We ran r²SCAN on CaLa<sub>2</sub>Ga<sub>3</sub> in P4/mmm, no. 123 and found that its La quadrupolar coupling magnitude is 15.8 MHz and its highest La NQR frequency is 3.39 MHz. We ran r²SCAN on BaCoGe in C2/m, no. 12 and found that its Co quadrupolar coupling magnitude is 71.3 MHz, its highest Co NQR frequency is 13.9 MHz, its electric field gradient (EFG) V<sub>zz</sub> at germanium nuclei is -10.8 ×10²¹ V/m², its η of the EFG at Ge is 0.92, its Ge quadrupolar coupling magnitude is 51.4 MHz and its highest Ge NQR frequency is 7.95 MHz. When Ca<sub>3</sub>Ni<sub>6</sub>Sb<sub>4</sub>As<sub>2</sub> in Immm, no. 71 is calculated with r²SCAN, the As quadrupolar coupling magnitude is 92.0 MHz and the highest As NQR frequency is 47.0 MHz. When HfNbCoSi2 in C2/m is calculated with r²SCAN, the Nb quadrupolar coupling magnitude is 45.3 MHz, the highest Nb NQR frequency is 6.98 MHz, the electric field gradient (EFG) V<sub>zz</sub> at cobalt nuclei is 5.16 ×10²¹ V/m², the η of the EFG at Co is 0.65, the Co quadrupolar coupling magnitude is 52.4 MHz and the highest Co NQR frequency is 10.7 MHz.